Q: What does r²SCAN+U give for CaMn2O4 (Pnma, No. 62)?
A: The ΔE to next VB (same spin) is 0.00 eV.

Task: estimate the DFT (PBEsol) result for TiVP (P-62m).
Answer: ρ_calc 5.456 g/cm3, mean nearest-neighbor separation 2.428 Å, unit cell dimension a 6.452 Å, unit-cell edge length c 3.287 Å and average distance from the Ti site to its 11 nearest neighbors 2.692 Å

Task: estimate the r²SCAN+rVV10 result for Zr2CBi2 (R-3m, No. 166).
Answer: DOS at EF with SOC 0.30 per eV per atom

Task: estimate the rVV10 result for Tl2Pb2S3 (C2/m) (+2% biaxial strain in the (001) plane).
Answer: total energy per atom referenced to zero strain 4.459 meV/atom and average in-plane stress (tensile positive) 1.229 GPa

Task: estimate the r²SCAN+rVV10 result for Cs2CeYSe4 (P-3m1, No. 164).
Answer: saturation magnetic polarisation Js 0.044 T

Q: What does r²SCAN+rVV10 give for Cmcm TiSi2(001) on P63/mmc MoSe2(0001)?
A: The closest atomic contact across the interface is 2.70 Å and the interface dipole potential step ΔV is 0.155 eV.

Task: estimate the DFT (r2SCAN) result for LaIrIn2 (Cmcm, No. 63).
Answer: ωp 3.80 eV, root-mean-square Fermi velocity 5.38 ×10⁵ m/s, product of electrical resistivity ρ and carrier mean free path λ 18.9 ×10⁻¹⁶ Ω m², ħω_p,min 3.47 eV, largest intraband plasma frequency 4.15 eV and ρλ along the most favorable axis 16.1 ×10⁻¹⁶ Ω m²

Task: estimate the DFT (r2SCAN) result for K3Cu2MnCl9 (P-3m1, No. 164).
Answer: ⟨μ_spin(Mn)⟩ including induced moments 2.99 Bohr magnetons

Q: What does DFT (r2SCAN) give for CaAg2ZrF8 (I-4, No. 82)?
A: The electronic contribution to the dielectric constant is 2.65, the ε_ionic is 11.6, the index of refraction is 1.63, the double refraction is 0.023, the below-bandgap Fresnel reflectance is 0.057 and the electronic dipole polarizability is 14.3 Å³ per formula unit.

Q: What does DFT (r2SCAN) give for YPd2Au4 (I4/mmm, No. 139)?
A: The reflectance at a wavelength of 450 nm is 53 %, the reflectance at a wavelength of 550 nm is 52 %, the reflectance at a wavelength of 633 nm is 59 % and the reflectance at a wavelength of 650 nm is 61 %.

Q: What does DFT (r2SCAN) give for TiPdPt (Pnma, No. 62)?
A: The stiffness matrix element C11 is 242 GPa, the stiffness matrix element C12 is 171 GPa, the stiffness matrix element C13 is 164 GPa, the stiffness matrix element C22 is 317 GPa, the stiffness matrix element C23 is 140 GPa and the stiffness matrix element C33 is 313 GPa.

Task: estimate the r²SCAN+rVV10 result for TlPdBr3 (C2/c).
Answer: average atomic basin volume of thallium from Bader analysis 33.3 Å³, average atomic basin volume of palladium from Bader analysis 19.8 Å³ and average atomic basin volume of bromine from Bader analysis 31.9 Å³

Q: What does DFT (r2SCAN) give for ScAg2Zn6 (Immm, No. 71)?
A: The average partial charge on scandium by Bader partitioning is 1.48 e, the average partial charge on silver by Bader partitioning is -0.25 e and the average partial charge on zinc by Bader partitioning is -0.16 e.

Q: What does hybrid DFT (HSE06) give for interstitial Cu adjacent to a substitutional Ca impurity at the Hf site (Cu(i)–Ca(Hf)) in baddeleyite-type hafnium(IV) oxide?
A: The (-1/-3) level relative to the valence band maximum is 5.18 eV and the (-1/-3) level's depth below the conduction band minimum is 0.50 eV.

Q: What does DFT (r2SCAN) give for Rh2IrCu3 (Amm2, No. 38)?
A: The ρ_calc is 12.67 g/cm3, the mean nearest-neighbor separation is 2.585 Å and the average distance from Ir to its 12 nearest neighbors is 2.641 Å.

Task: estimate the r²SCAN with HSE06 band edges result for the Ca vacancy (VCa) in monoclinic monocalcium gallate (at (-0.0, 0.21, 0.13) on a 4e lattice site).
Answer: (-1/-2) level relative to the valence band maximum 2.05 eV and (-1/-2) level's depth below the conduction band minimum 2.83 eV

Q: What does DFT (r2SCAN) give for Mo6Co7 (R-3m, No. 166) (600 K)?
A: The median free path of the heat carriers is 13 nm, the median vg of heat-carrying phonons is 2.5 km s⁻¹ and the τ_median of heat-conducting phonons is 5.1 ps.

Q: What does r²SCAN+rVV10 with HSE06 band edges give for a GeAsSe(001)/PrN(100) heterostructure (remark: 4f levels left out)?
A: The barrier height for holes going from GeAsSe to PrN is -1.54 eV and the barrier height for electrons going from PrN to GeAsSe is 0.32 eV.

Task: estimate the DFT (r2SCAN) result for MnFe6P4 (P-6m2, No. 187).
Answer: compression modulus 143 GPa

Q: What does DFT (r2SCAN) give for Zr2Fe8SiGe3 (Amm2, No. 38) (↑↓↑↓ spin stacking of (100) planes)?
A: The cell volume per atom is 13.7 Å^3/atom.

Q: What does r²SCAN+rVV10 give for the (110) surface of CsSH (I4/m) (ending in half a plane of Cs2S2 over H)?
A: The outward relaxation of surface Cs atoms relative to the slab center is -0.11 Å and the outward relaxation of surface S atoms relative to the slab center is -0.11 Å.

Task: estimate the DFT (r2SCAN) result for K2YbMoO4(PO4) (Ibca, No. 73).
Answer: hole effective mass along the b axis 9.2 m₀ and a-axis hole mass mh,a 16 m₀

Task: estimate the DFT (r2SCAN) result for Sc12Co6Ge (Im-3, No. 204).
Answer: principal EFG component Vzz at the Sc site -2.33 ×10²¹ V/m², EFG asymmetry parameter η at the Sc site 0.22, magnitude of CQ(Sc) 12.4 MHz, highest-frequency Sc NQR line 2.65 MHz, principal EFG component Vzz at the Co site 6.13 ×10²¹ V/m² and EFG asymmetry parameter η at the Co site 0.63

Task: estimate the r²SCAN+rVV10 result for C15H9NO2 (P-1, No. 2).
Answer: principal EFG component Vzz at the N site -9.92 ×10²¹ V/m², EFG asymmetry parameter η at the N site 0.26, magnitude of CQ(N) 4.90 MHz and highest-frequency N NQR line 4.00 MHz